Formula; Space group; Theory; Result
Zn₄RbAs₂P; P4/mmm, #123; r2SCAN meta-GGA; "volume of the unit cell 173.6 Å³; number of formula units Z 1; volume per atom 21.70 Å³"
cubic GaV₄S₈; -; PET-OMat-S (machine-learned potential); volume of the unit cell (52 atoms) 918.9 Å³
AlIn2N3; P-3m1; LAK; "volume of the unit cell 68.34 Å³; number of atoms in the cell 6"
AlIn₃Sb₄; Pmm2, #25; MACE-MPA-0 (machine-learned potential); "volume of the unit cell (8 atoms) 275.1 Å³; volume per atom 34.39 Å³"
Be₂ScGdSi₂; P3̄m1, #164; r2SCAN meta-GGA; "volume of the unit cell 98.88 Å³; number of formula units Z 1"
ZnCoTa₄; P4/mcc, #124; r2SCAN meta-GGA; volume of the unit cell (Z = 2) 192.0 Å³
cubic Laves phase Os₂Np; -; r2SCAN meta-GGA; volume of the unit cell (Z = 8) 431.0 Å³
TeSO₆; R3̄, #148; DFT-LDA; volume of the unit cell (hexagonal axes, Z = 3) 220.5 Å³
PdRhSi; F4̄3m, #216; GGA-PBEsol; "volume of the unit cell 174.5 Å³; number of formula units Z 4"
SnMo₂TiTe₈; C2/m, #12; r2SCAN meta-GGA; volume of the unit cell (Z = 2) 704.5 Å³
CdCuI₃; P3m1, #156; optB86b-vdW; "volume of the unit cell 319.2 Å³; number of atoms in the cell 10"
AlBa₃O₅; I4/mcm, #140; r2SCAN meta-GGA; "volume of the unit cell 609.5 Å³; number of formula units Z 4"
ZnMgSe₂; P6̄m2, #187; PET-MAD-S 1.6 (machine-learned potential); volume of the unit cell (4 atoms) 93.59 Å³
Sc₄ZnMgO₈; F4̄3m, #216; SevenNet-l3i5 (machine-learned potential); "volume of the unit cell 684.5 Å³; number of atoms in the cell 56"
ZnLi₂GeTe₄; I4̄2m, #121; PBEsol+U; volume of the unit cell (Z = 2) 457.4 Å³
AuPt₃RhBa; P6̄m2, #187; r2SCAN meta-GGA; volume of the unit cell (Z = 1) 117.1 Å³
HfWO5; I4mm; vdW-DF; "volume of the unit cell 278.5 Å³; number of atoms in the cell 14"
Be₂CuPt; P4/mmm, #123; r²SCAN+rVV10; "volume of the unit cell (4 atoms) 41.84 Å³; volume per atom 10.46 Å³"
Fe₃Ta₂Nb; P4/mmm, #123; r2SCAN meta-GGA; "volume of the unit cell 86.59 Å³; number of atoms in the cell 6; volume per atom 14.43 Å³"
AuLiSb; F4̄3m, #216; r2SCAN meta-GGA; "volume of the unit cell (12 atoms) 258.9 Å³; volume per atom 21.57 Å³"
Ga₂AgCo₂; P3̄m1, #164; r2SCAN meta-GGA; "volume of the unit cell (Z = 1) 74.74 Å³; volume per atom 14.95 Å³"
AuPO₄; C2/c, #15; r2SCAN meta-GGA; "volume of the unit cell 340.3 Å³; number of formula units Z 4"
HgCdSTe; P3m1, #156; r²SCAN+rVV10; "volume of the unit cell 120.4 Å³; number of atoms in the cell 4"
InAl4N5; Imm2; PET-OMAD-S (machine-learned potential); "volume of the unit cell (20 atoms) 227.1 Å³; volume per atom 11.35 Å³"